Calculated properties

We ran DFT-LDA on Si4VW (P4/mmm) and found that its density of states within about 0.2 eV of the Fermi level is 0.307 states/eV per atom. When CoFe2Ni (P2/m) ((100) biaxial strain, ε_∥ = -2.4%, ε_⊥ = 0) is calculated with DFT (PBE), the density of states within about 0.2 eV of the Fermi level is 0.951 states/eV per atom, the spin polarisation near the Fermi level is -64.71 %, the largest spin moment on one atom is 2.553 μB, the energy relative to the unstrained cell is 21.35 meV/atom and the mean in-plane stress, positive in tension is -12.84 GPa.